DFT results

CaSnF₆ (Fm-3m) / OFR2 / unit cell volume (Z = 4) 595.7 Å³
Pd₉Al₂Cd (P-3m1) / hybrid DFT (HSE06) / unit cell volume 180.3 Å³ / number of atoms in the cell 12
EuPd₃In₃ (Pmmn) / PBE+U / unit cell volume (Z = 2) 311.2 Å³
CoFe (P-6m2) / MEAM (force field) / unit cell volume 22.86 Å³ / number of atoms in the cell 2
Mg₃Zn₅S₈ (P3m1) / DFT-PBEsol / unit cell volume 326.5 Å³ / number of atoms in the cell 16
KScSe₂ (R-3m) / rev-vdW-DF2 / unit cell volume (hexagonal axes, Z = 3) 308.4 Å³ / volume per atom 25.70 Å³
LaBe3H9 (C2221) / DFT (r2SCAN) / unit cell volume (Z = 4) 552.2 Å³
Ti₂SiTe₆ (C2/m) / PBE+D3(BJ) / unit cell volume 460.8 Å³ / number of formula units Z 2 / volume per atom 25.60 Å³
NiAs-type SnCu (P6₃/mmc) / DFT (LDA) / unit cell volume 71.25 Å³ / number of atoms in the cell 4
BiPO₄ (bismuth(III) phosphate) (Cmmm) / DFT-PBEsol / unit cell volume 138.8 Å³ / number of atoms in the cell 12 / volume per atom 11.56 Å³
Cs₂KRbTe₂ (P-4m2) / HSE03+SOC / unit cell volume (6 atoms) 330.0 Å³ / volume per atom 55.00 Å³
gamma-cuprous iodide (F-43m) / DFT (LDA) / unit cell volume 201.6 Å³ / number of formula units Z 4